MnFe5 (Amm2) / DFT-r2SCAN / electrons per atom (filled shells, Mn 3d) 5.8 / band centre from the Fermi level (filled shells, Mn 3d) -2.41 eV / electrons per atom (filled shells, Fe 3d) 6.7 / band centre from the Fermi level (filled shells, Fe 3d) -2.72 eV
AlAgZn (P-6m2) / PET-MAD-S 1.6 (machine-learned potential) (remark: without LO-TO splitting) / highest zone-center phonon frequency 187 cm⁻¹
Rb3(B12H12)At (R-3m) / DFT-r2SCAN / electrons per atom (filled shells, Rb 4p) 6.0 / band centre from the valence band top (filled shells, Rb 4p) -9.76 eV / electrons per atom (filled shells, B 2p) 2.4 / band centre from the valence band top (filled shells, B 2p) -3.11 eV / electrons per atom (filled shells, H 1s) 1.0 / band centre from the valence band top (filled shells, H 1s) -3.33 eV
1T-NbSe2 (P-3m1) / r2SCAN+rVV10 / shear modulus 29.7 GPa / Young's modulus 72.7 GPa / Poisson ratio 0.22 / density 6.30 g/cm³ / hydrostatic bulk modulus 38.1 GPa / universal anisotropy index 2.6 [experiment: NbSe2 (P63/mmc): density = 6.3 g/cm³, bulk modulus = 41 GPa]